Rb₂SnZn₂Te₄ (space group No. 12) by LDA => unit cell volume (Z = 2) 565.1 Å³, volume per atom 31.39 Å³
LaScSi (space group I4/mmm) by r2SCAN => unit cell volume 308.3 Å³, number of atoms in the cell 12, volume per atom 25.69 Å³
LiYPd₂P₂ (space group No. 164) by r2SCAN => unit cell volume (Z = 1) 95.64 Å³, volume per atom 15.94 Å³
BaFe₂PAs (space group No. 107) by PBE => unit cell volume (10 atoms) 189.8 Å³